With r2SCAN meta-GGA, we obtain for tetragonal barium indium niobate (P4/mmm) a unit-cell volume of 144.5 Å³ and a number of atoms in the cell of 10.

Calculations on zinc-blende manganese sulfide with PBE0 yield a unit-cell volume of 176.9 Å³ and a number of atoms in the cell of 8.